r²SCAN+rVV10 run on PdGeBi [C2/m] finished: hull distance = 122 meV per atom, cohesive energy of the solid = 3.85 eV/atom, density of states at the Fermi level = 0.38 per eV per atom, bare Sommerfeld coefficient = 2.64 mJ/(mol K²), theoretical density = 9.69 g cm⁻³, energy of formation including the spin-orbit interaction = -0.149 eV/atom
r²SCAN run on Ni14GeSb [P4/mmm] finished: hull distance = 53 meV per atom, cohesive energy of the solid = 4.51 eV/atom, density of states at the Fermi level = 1.02 per eV per atom, bare Sommerfeld coefficient = 38.6 mJ/(mol K²), theoretical density = 9.40 g cm⁻³, energy of formation including the spin-orbit interaction = -0.039 eV/atom
PBEsol+DMFT run on ScPd2ZnGa2 [P-3m1] finished: γ = 6.444 mJ/(mol K²)
r²SCAN run on MnSn3 [P-1] finished: hull distance = 127 meV per atom, cohesive energy of the solid = 3.15 eV/atom, density of states at the Fermi level = 0.48 per eV per atom, bare Sommerfeld coefficient = 4.56 mJ/(mol K²), theoretical density = 7.05 g cm⁻³, energy of formation including the spin-orbit interaction = 0.104 eV/atom
PET-MAD, harmonic, at constant volume, on a structure that the potential relaxed and DFT didn't run on NbNi2As3 [P-6m2] finished: constant-volume heat capacity CV at 298 K (MLIP, harmonic approximation) = 140.4 J/(mol K)
r²SCAN+rVV10 run on amorphous Ge40Te53S7 (remark: a learned potential made the glass) finished: vibrational entropy at 300 K = 5.39 k_B per atom, E_ZPE = 22.4 meV per atom
PBEsol+DMFT run on CuNi3Al4 [Cmmm] finished: γ = 5.712 mJ/(mol K²)
r²SCAN run on Ag6GeO4(SO4) [I41/amd] finished: isochoric heat capacity CV at T = 50 K = 117 J/(mol K), isochoric heat capacity CV at T = 100 K = 194 J/(mol K), isochoric heat capacity CV at T = 200 K = 270 J/(mol K), isochoric heat capacity CV at T = 298 K = 314 J/(mol K), isochoric heat capacity CV at T = 600 K = 368 J/(mol K), isochoric heat capacity CV at T = 1000 K = 387 J/(mol K)
r²SCAN run on TiFePd6 [P4/mmm] finished: hull distance = 1 meV per atom, cohesive energy of the solid = 4.66 eV/atom, density of states at the Fermi level = 0.37 per eV per atom, bare Sommerfeld coefficient = 7.04 mJ/(mol K²), theoretical density = 10.56 g cm⁻³
r²SCAN run on LiLa2HfS5 [Cmc21] finished: hull distance = 41 meV per atom, cohesive energy of the solid = 5.52 eV/atom, density of states at the Fermi level = 0.19 per eV per atom, bare Sommerfeld coefficient = 4.05 mJ/(mol K²), theoretical density = 5.39 g cm⁻³, energy of formation including the spin-orbit interaction = -2.124 eV/atom
r²SCAN+U run on Co3O2F4 [P-1] finished: hull distance = 95 meV per atom, density of states at the Fermi level = 0.04 per eV per atom, bare Sommerfeld coefficient = 0.99 mJ/(mol K²), theoretical density = 4.85 g cm⁻³
r²SCAN run on ordered Al0.5Ga0.5N [Pmn21] finished: min. optical phonon freq. at Γ (imag. as negative) = 155.8 cm^-1, average linear thermal expansion coefficient at 300 K = 3.204 ppm/°C, mode-averaged Grüneisen parameter at T = 300 K = 0.797, molar heat capacity at constant pressure and 300 K = 32.48 J/(mol K), entropy at 298.15 K = 25.68 J/(mol K)
r²SCAN run on SrAg2GaGe [I4mm] finished: hull distance = 30 meV per atom, cohesive energy of the solid = 3.21 eV/atom, density of states at the Fermi level = 0.37 per eV per atom, bare Sommerfeld coefficient = 4.30 mJ/(mol K²), theoretical density = 6.86 g cm⁻³
r²SCAN run on Co4Ge5 [P21/m] finished: hull distance = 81 meV per atom, cohesive energy of the solid = 4.27 eV/atom, density of states at the Fermi level = 0.22 per eV per atom, bare Sommerfeld coefficient = 4.68 mJ/(mol K²), theoretical density = 8.26 g cm⁻³
r²SCAN run on Zr5Ni4P4 [I4/m] finished: hull distance = 79 meV per atom, cohesive energy of the solid = 5.78 eV/atom, density of states at the Fermi level = 0.65 per eV per atom, bare Sommerfeld coefficient = 20.0 mJ/(mol K²), theoretical density = 7.03 g cm⁻³
PBEsol+DMFT run on cubic molybdenum monocarbide (MoC) [Fm-3m] finished: γ = 3.048 mJ/(mol K²) [experimental value: MoC (phase not stated): Sommerfeld coefficient = 4.4 mJ/(mol K²) (nearly stoichiometric, composition closest to 1:1)]
r²SCAN run on Ho5Pt3 [P63/mcm] (remark: 4f levels left out) finished: hull distance = 34 meV per atom, density of states at the Fermi level = 0.83 per eV per atom, bare Sommerfeld coefficient = 15.60 mJ/(mol K²), theoretical density = 12.69 g cm⁻³, energy of formation including the spin-orbit interaction = -1.116 eV/atom
r²SCAN run on CoPt8 [I4/mmm] finished: vibrational entropy at 50 K = 42.3 J/(mol K), vibrational entropy at 100 K = 132.3 J/(mol K), vibrational entropy at 200 K = 265.5 J/(mol K), vibrational entropy at 298 K = 351.0 J/(mol K), vibrational entropy at 600 K = 504.9 J/(mol K), vibrational entropy at 1000 K = 619.2 J/(mol K)
GGA-PBEsol run on CdZn2S3 [I-4m2] finished: min. optical phonon freq. at Γ (imag. as negative) = 60.02 cm^-1, average linear thermal expansion coefficient at 300 K = 5.858 ppm/°C, mode-averaged Grüneisen parameter at T = 300 K = 0.708, molar heat capacity at constant pressure and 300 K = 136.92 J/(mol K), entropy at 298.15 K = 190.26 J/(mol K)
r²SCAN run on Hg2CdZnS4 [I-42m] finished: vibrational entropy at 50 K = 66.4 J/(mol K), vibrational entropy at 100 K = 133.6 J/(mol K), vibrational entropy at 200 K = 236.8 J/(mol K), vibrational entropy at 298 K = 308.8 J/(mol K), vibrational entropy at 600 K = 442.4 J/(mol K), vibrational entropy at 1000 K = 543.2 J/(mol K)
r²SCAN, quasi-harmonic to first order, at constant pressure, with the electrons' part, if any run on monocalcium aluminate (CaAl2O4) [P21/c] finished: heat capacity at constant pressure at 300 K (r2SCAN) = 121.1 J/(mol K) [experimental value: heat capacity = 118 J/(mol K) (powder, 298 K, adiabatic calorimetry)]
PBEsol+DMFT at 600 K with a fixed double counting run on Ti4GaC3 [P63/mmc] finished: relative DMFT spectral weight of the magnetic ions at the poorer gap edge (taken as 0 for no gap or a gap set by a wide band) = 0.00 %, electronic heat capacity coefficient by DMFT = 4.88 mJ/(mol K²)
r²SCAN run on MnFeRhSi [F-43m] finished: hull distance = 120 meV per atom, cohesive energy of the solid = 4.92 eV/atom, density of states at the Fermi level = 0.37 per eV per atom, bare Sommerfeld coefficient = 3.48 mJ/(mol K²), theoretical density = 8.23 g cm⁻³
PBEsol+DMFT run on Pd5Ni [P4/mmm], (101) surface, 7.9 Å film finished: γ = 45.042 mJ/(mol K²)